{"formula": "rhombohedral InP2S6", "sg": "No. 146", "xc": "r2SCAN+rVV10", "ρλ product along the least favorable axis [×10⁻¹⁶ Ω m²]": 184, "transport spin polarisation [%]": -77}
{"formula": "tetragonal CoRu3Si4Sr2", "sg": "No. 115", "xc": "r²SCAN", "ρλ product along the least favorable axis [×10⁻¹⁶ Ω m²]": 20.4}
{"formula": "hexagonal Al3Mg4", "sg": "No. 176", "xc": "r²SCAN", "ρλ product along the least favorable axis [×10⁻¹⁶ Ω m²]": 10.8}
{"formula": "hexagonal CuMn2Zn6", "sg": "No. 191", "xc": "r²SCAN", "ρλ product along the least favorable axis [×10⁻¹⁶ Ω m²]": 19.8}
{"formula": "orthorhombic P2Sn", "sg": "No. 65", "xc": "r²SCAN", "ρλ product along the least favorable axis [×10⁻¹⁶ Ω m²]": 18.2}
{"formula": "rhombohedral Al7Au3Tb", "sg": "No. 167", "xc": "r²SCAN", "ρλ product along the least favorable axis [×10⁻¹⁶ Ω m²]": 66.0}
{"formula": "tetragonal MnZn", "sg": "No. 129", "xc": "r²SCAN", "ρλ product along the least favorable axis [×10⁻¹⁶ Ω m²]": 12.8}
{"formula": "hexagonal Al2Si2Sr", "sg": "No. 194", "xc": "r²SCAN", "ρλ product along the least favorable axis [×10⁻¹⁶ Ω m²]": 128}
{"formula": "tetragonal P4Pd4Ti5", "sg": "No. 87", "xc": "r²SCAN", "ρλ product along the least favorable axis [×10⁻¹⁶ Ω m²]": 21.8}
{"formula": "orthorhombic AuNV3", "sg": "No. 74", "xc": "r²SCAN", "ρλ product along the least favorable axis [×10⁻¹⁶ Ω m²]": 44.5}
{"formula": "tetragonal AuIrSn4", "sg": "No. 123", "xc": "r²SCAN", "ρλ product along the least favorable axis [×10⁻¹⁶ Ω m²]": 18.1}
{"formula": "CaAu10Ga2", "sg": "Fmmm", "xc": "r²SCAN", "ρλ product along the least favorable axis [×10⁻¹⁶ Ω m²]": 22.0}
{"formula": "tetragonal N2TiW", "sg": "No. 123", "xc": "r²SCAN", "ρλ product along the least favorable axis [×10⁻¹⁶ Ω m²]": 5.37}
{"formula": "monoclinic Ag3AlLa3", "sg": "No. 12", "xc": "r²SCAN", "ρλ product along the least favorable axis [×10⁻¹⁶ Ω m²]": 34.4, "transport spin polarisation [%]": 1}
{"formula": "orthorhombic ordered LaIn0.5Ga1.5", "sg": "No. 69", "xc": "r²SCAN", "ρλ product along the least favorable axis [×10⁻¹⁶ Ω m²]": 27.2}
{"formula": "orthorhombic NSc2Zr", "sg": "No. 71", "xc": "r²SCAN", "ρλ product along the least favorable axis [×10⁻¹⁶ Ω m²]": 23.0}
{"formula": "monoclinic Ga2Mg2Pt", "sg": "No. 12", "xc": "r²SCAN", "ρλ product along the least favorable axis [×10⁻¹⁶ Ω m²]": 20.7}
{"formula": "tetragonal AsBa2Pd4Sn3", "sg": "No. 115", "xc": "r²SCAN", "ρλ product along the least favorable axis [×10⁻¹⁶ Ω m²]": 62.1}
{"formula": "rhombohedral AgC4Mn3O12", "sg": "No. 155", "xc": "r2SCAN+U", "ρλ product along the least favorable axis [×10⁻¹⁶ Ω m²]": 73.1, "transport spin polarisation [%]": 100}
{"formula": "orthorhombic Mn6Ti5W", "sg": "No. 65", "xc": "r²SCAN", "ρλ product along the least favorable axis [×10⁻¹⁶ Ω m²]": 10.7, "transport spin polarisation [%]": -31}
{"formula": "hexagonal Al3RuY10", "sg": "No. 194", "xc": "r²SCAN", "ρλ product along the least favorable axis [×10⁻¹⁶ Ω m²]": 53.0}
{"formula": "LaScPt2Sn2", "sg": "P-3m1", "xc": "r²SCAN", "ρλ product along the least favorable axis [×10⁻¹⁶ Ω m²]": 22.8}
{"formula": "hexagonal AuGe2In3Yb3", "sg": "No. 189", "xc": "r²SCAN", "ρλ product along the least favorable axis [×10⁻¹⁶ Ω m²]": 40.0}
{"formula": "Nb4FeSi3", "sg": "I4/mcm", "xc": "r²SCAN", "ρλ product along the least favorable axis [×10⁻¹⁶ Ω m²]": 36.3, "transport spin polarisation [%]": 19}
{"formula": "hexagonal C2SZr3", "sg": "No. 194", "xc": "r²SCAN", "ρλ product along the least favorable axis [×10⁻¹⁶ Ω m²]": 47.0}
{"formula": "tetragonal CuZnZr2", "sg": "No. 123", "xc": "r²SCAN", "ρλ product along the least favorable axis [×10⁻¹⁶ Ω m²]": 12.6}
{"formula": "tetragonal Ni4P4V5", "sg": "No. 87", "xc": "r²SCAN", "ρλ product along the least favorable axis [×10⁻¹⁶ Ω m²]": 19.8}
{"formula": "hexagonal HfTi2Zr6", "sg": "No. 191", "xc": "r²SCAN", "ρλ product along the least favorable axis [×10⁻¹⁶ Ω m²]": 14.6}
{"formula": "Ba3LaAg4", "sg": "Pm", "xc": "r²SCAN", "ρλ product along the least favorable axis [×10⁻¹⁶ Ω m²]": 33.5}
{"formula": "orthorhombic In2Pd5Pt", "sg": "No. 55", "xc": "r²SCAN", "ρλ product along the least favorable axis [×10⁻¹⁶ Ω m²]": 11.9}
{"formula": "rhombohedral GaNTi2", "sg": "No. 160", "xc": "r²SCAN", "ρλ product along the least favorable axis [×10⁻¹⁶ Ω m²]": 20.4}
{"formula": "hexagonal AgCa3In3Si2", "sg": "No. 189", "xc": "r²SCAN", "ρλ product along the least favorable axis [×10⁻¹⁶ Ω m²]": 40.7}